Computed values

| formula | space group | case | method | surface ionization energy [eV] |
|---|---|---|---|---|
| Ca2ZrSnO6(11-20) surface | #146 | outermost layer O, subsurface O and O, from the bulk band edges | r2SCAN | 6.8 |
| Mg2Pb2SnS5(11-20) surface | #166 | 7.9 Å thick film | r2SCAN | 5.1 |
| SrGa2Te4 | Cccm | (010) surface, ending in half a plane of Sr over Te, from the bulk band edges | r2SCAN+rVV10 | 4.1 |
| BaLaAgSe2S(001) surface | #63 | outermost layer half a plane of BaAgS, subsurface Se, from the bulk band edges | HSE06 | 5.1 |